Computed values

We ran r2SCAN meta-GGA on CaRhGe3 [I4mm] and found that its energy above hull (E_hull) is 37 meV per atom, its energy of cohesion is 4.40 eV atom⁻¹, its density of states at the Fermi level is 0.33 per eV per atom, its bare Sommerfeld coefficient is 3.85 mJ/(mol K²) and its theoretical density is 6.21 g cm⁻³.

When Ti8CrBi2 [Immm] is calculated with r2SCAN meta-GGA, the energy above hull (E_hull) is 91 meV per atom, the energy of cohesion is 4.19 eV atom⁻¹, the density of states at the Fermi level is 0.66 per eV per atom, the bare Sommerfeld coefficient is 17.2 mJ/(mol K²), the theoretical density is 7.09 g cm⁻³ and the heat of formation with spin-orbit effects included is -0.029 eV atom⁻¹.